Calculated properties

- NbTiSi (P4/nmm): HISS volume of the unit cell 97.12 Å³, number of formula units Z 2
- GdFeNi2 (R-3m): r2SCAN volume of the unit cell (hexagonal axes) 539.3 Å³, number of atoms in the cell 36, volume per atom 14.98 Å³
- Ag3NiO6 (Cmmm): vdW-DF volume of the unit cell 271.5 Å³, number of atoms in the cell 20
- Y5TeSe5 (C2/m): r2SCAN+rVV10 volume of the unit cell (Z = 2) 584.8 Å³
- MnN (I4/mmm): r2SCAN volume of the unit cell (48 atoms) 488.2 Å³, volume per atom 10.17 Å³
- Fe3Mn2Sb4 (C2/m): r2SCAN volume of the unit cell (18 atoms) 345.2 Å³
- trigonal Te: LDA volume of the unit cell 96.34 Å³, number of atoms in the cell 3
- RuLaBa2O6 (P-1): HSE06 volume of the unit cell 155.1 Å³, number of atoms in the cell 10
- MoPd12 (Im-3): r2SCAN volume of the unit cell (Z = 2) 402.2 Å³
- SnPtCs2 (Cmcm): r2SCAN volume of the unit cell 711.0 Å³, number of atoms in the cell 16
- ZrHf3N4 (Pmm2): r2SCAN volume of the unit cell 93.80 Å³, number of formula units Z 1
- BiSb3Te6 (R3m): r2SCAN+rVV10 volume of the unit cell (hexagonal axes, Z = 3) 1009 Å³
- Pb4SSeTe2 (C2/m): PBE volume of the unit cell 507.7 Å³, number of atoms in the cell 16
- Fe3MnLi3O8 (R-3m): r2SCAN+U volume of the unit cell (hexagonal axes, 45 atoms) 434.2 Å³
- PbSi4Ge5 (R3m): PBE volume of the unit cell (hexagonal axes, Z = 3) 718.3 Å³, volume per atom 23.94 Å³
- In3BiS6 (P21/m): r2SCAN+rVV10 volume of the unit cell (20 atoms) 462.0 Å³
- MgCd (P4/mmm): r2SCAN volume of the unit cell 41.82 Å³, number of formula units Z 1
- AlIn2P2As (I-4m2): optB88-vdW volume of the unit cell (12 atoms) 302.7 Å³
- Al7Ba2Si (P-4m2): r2SCAN volume of the unit cell 233.2 Å³, number of atoms in the cell 10
- alpha-BeCl2 (Ibam): revPBE+D3 volume of the unit cell (Z = 4) 258.4 Å³
- SrAg2Cs3Br9 (P-3m1): r2SCAN+rVV10 volume of the unit cell 511.8 Å³, number of atoms in the cell 15
- GaIrTiMg (F-43m): r2SCAN volume of the unit cell (16 atoms) 238.7 Å³
- Mo2W2C3 (P63/mmc): PBEsol volume of the unit cell 155.7 Å³, number of atoms in the cell 14
- VTi4Ge3 (I4/mcm): PET-OMat-S (machine-learned potential) volume of the unit cell (Z = 4) 498.1 Å³